Simulation summary

DFT-r2SCAN run on Y₃Co₄Si₄ [I4̄3m] finished: cohesive energy (E_coh) = 5.22 eV/atom, DOS at the Fermi level = 0.39 per eV per atom, unrenormalized Sommerfeld coefficient γ0 = 10.0 mJ/(mol K²), mass density = 5.74 g/cm3
DFT-r2SCAN run on Am₂AuP₂O [C2/m] finished: cohesive energy (E_coh) = 4.52 eV/atom, DOS at the Fermi level = 0.67 per eV per atom, unrenormalized Sommerfeld coefficient γ0 = 9.54 mJ/(mol K²), mass density = 10.66 g/cm3, heat of formation with spin-orbit effects included = -1.629 eV/atom
DFT-r2SCAN run on Ti2Mn3Ga [P63/mmc] finished: cohesive energy (E_coh) = 3.88 eV/atom, DOS at the Fermi level = 0.81 per eV per atom, unrenormalized Sommerfeld coefficient γ0 = 11.40 mJ/(mol K²), mass density = 6.26 g/cm3
DFT-r2SCAN run on Nb₄GaSiC₂ [P6̄m2] finished: cohesive energy (E_coh) = 6.66 eV/atom, DOS at the Fermi level = 0.32 per eV per atom, unrenormalized Sommerfeld coefficient γ0 = 6.00 mJ/(mol K²), mass density = 7.22 g/cm3
DFT-r2SCAN run on Nb₂VRu₉ [P4/mmm] finished: cohesive energy (E_coh) = 6.31 eV/atom, DOS at the Fermi level = 1.05 per eV per atom, unrenormalized Sommerfeld coefficient γ0 = 29.8 mJ/(mol K²), mass density = 11.2 g/cm3
DFT-r2SCAN run on Cr₄InGaC₂ [P6̄m2] finished: cohesive energy (E_coh) = 4.35 eV/atom, DOS at the Fermi level = 0.43 per eV per atom, unrenormalized Sommerfeld coefficient γ0 = 8.08 mJ/(mol K²), mass density = 6.82 g/cm3
DFT-r2SCAN run on V₄Al₅ [C2/m] finished: cohesive energy (E_coh) = 4.35 eV/atom, DOS at the Fermi level = 0.38 per eV per atom, unrenormalized Sommerfeld coefficient γ0 = 8.01 mJ/(mol K²), mass density = 4.24 g/cm3
r2SCAN+rVV10 run on Tl4TeSe5 [I4/m] finished: cohesive energy (E_coh) = 2.82 eV/atom, DOS at the Fermi level = 0.53 per eV per atom, unrenormalized Sommerfeld coefficient γ0 = 12.4 mJ/(mol K²), mass density = 8.16 g/cm3, heat of formation with spin-orbit effects included = -0.237 eV/atom
DFT-r2SCAN run on Rh₅ZnIn₄ [P4/mmm] finished: cohesive energy (E_coh) = 4.34 eV/atom, DOS at the Fermi level = 0.24 per eV per atom, unrenormalized Sommerfeld coefficient γ0 = 5.6 mJ/(mol K²), mass density = 10.92 g/cm3
DFT-r2SCAN run on La5Ag [P4/mmm] finished: cohesive energy (E_coh) = 3.86 eV/atom, DOS at the Fermi level = 1.29 per eV per atom, unrenormalized Sommerfeld coefficient γ0 = 18.18 mJ/(mol K²), mass density = 6.36 g/cm3
DFT-r2SCAN run on La₂Ni₃PtAs₄ [P4̄m2] finished: cohesive energy (E_coh) = 4.84 eV/atom, DOS at the Fermi level = 0.40 per eV per atom, unrenormalized Sommerfeld coefficient γ0 = 9.4 mJ/(mol K²), mass density = 8.90 g/cm3, heat of formation with spin-orbit effects included = -0.939 eV/atom
DFT-r2SCAN run on V₃Cu₂ [I4/mmm] finished: cohesive energy (E_coh) = 4.36 eV/atom, DOS at the Fermi level = 0.62 per eV per atom, unrenormalized Sommerfeld coefficient γ0 = 7.35 mJ/(mol K²), mass density = 7.28 g/cm3
DFT-r2SCAN run on Ti3Mn4Al [P4/mmm] finished: cohesive energy (E_coh) = 4.01 eV/atom, DOS at the Fermi level = 0.85 per eV per atom, unrenormalized Sommerfeld coefficient γ0 = 16.00 mJ/(mol K²), mass density = 5.60 g/cm3
DFT-r2SCAN run on MgIn5 [Cmmm] finished: cohesive energy (E_coh) = 2.32 eV/atom, DOS at the Fermi level = 0.42 per eV per atom, unrenormalized Sommerfeld coefficient γ0 = 5.88 mJ/(mol K²), mass density = 6.63 g/cm3
r2SCAN+rVV10 run on Ce₄C₂Br₅ [Immm] finished: cohesive energy (E_coh) = 5.26 eV/atom, DOS at the Fermi level = 0.19 per eV per atom, unrenormalized Sommerfeld coefficient γ0 = 5.0 mJ/(mol K²), mass density = 5.67 g/cm3
DFT-r2SCAN run on In₃Ga₂ [C2/c] finished: cohesive energy (E_coh) = 2.53 eV/atom, DOS at the Fermi level = 0.39 per eV per atom, unrenormalized Sommerfeld coefficient γ0 = 4.55 mJ/(mol K²), mass density = 6.76 g/cm3
DFT-r2SCAN run on Ti₄WMn₅ [P4/mmm] finished: cohesive energy (E_coh) = 4.37 eV/atom, DOS at the Fermi level = 0.60 per eV per atom, unrenormalized Sommerfeld coefficient γ0 = 14.2 mJ/(mol K²), mass density = 8.06 g/cm3, heat of formation with spin-orbit effects included = -0.088 eV/atom
DFT-r2SCAN run on Mg₃In₁₂Sn [P4/mmm] finished: cohesive energy (E_coh) = 2.36 eV/atom, DOS at the Fermi level = 0.40 per eV per atom, unrenormalized Sommerfeld coefficient γ0 = 15.0 mJ/(mol K²), mass density = 6.54 g/cm3, heat of formation with spin-orbit effects included = -0.034 eV/atom
DFT-r2SCAN run on Na3U2NpN6 [C2/m] finished: cohesive energy (E_coh) = 5.16 eV/atom, DOS at the Fermi level = 0.39 per eV per atom, unrenormalized Sommerfeld coefficient γ0 = 11.0 mJ/(mol K²), mass density = 8.00 g/cm3, heat of formation with spin-orbit effects included = -1.262 eV/atom
DFT-r2SCAN run on Cr₃Ni₂Rh₃ [Immm] finished: cohesive energy (E_coh) = 4.59 eV/atom, DOS at the Fermi level = 0.92 per eV per atom, unrenormalized Sommerfeld coefficient γ0 = 17.36 mJ/(mol K²), mass density = 9.49 g/cm3
DFT-r2SCAN run on TiNb₄Mn₅ [P4/mmm] finished: cohesive energy (E_coh) = 4.66 eV/atom, DOS at the Fermi level = 0.35 per eV per atom, unrenormalized Sommerfeld coefficient γ0 = 8.3 mJ/(mol K²), mass density = 8.25 g/cm3
DFT-r2SCAN run on Cr₄Rh₃Pt [Pmma] finished: cohesive energy (E_coh) = 4.70 eV/atom, DOS at the Fermi level = 0.87 per eV per atom, unrenormalized Sommerfeld coefficient γ0 = 16.40 mJ/(mol K²), mass density = 10.71 g/cm3, heat of formation with spin-orbit effects included = -0.208 eV/atom
DFT-r2SCAN run on VWAl [Cmcm] finished: cohesive energy (E_coh) = 5.56 eV/atom, DOS at the Fermi level = 0.37 per eV per atom, unrenormalized Sommerfeld coefficient γ0 = 2.58 mJ/(mol K²), mass density = 9.99 g/cm3, heat of formation with spin-orbit effects included = -0.137 eV/atom
DFT-r2SCAN run on TiMnCo [Imma] finished: cohesive energy (E_coh) = 4.47 eV/atom, DOS at the Fermi level = 0.54 per eV per atom, unrenormalized Sommerfeld coefficient γ0 = 3.84 mJ/(mol K²), mass density = 6.62 g/cm3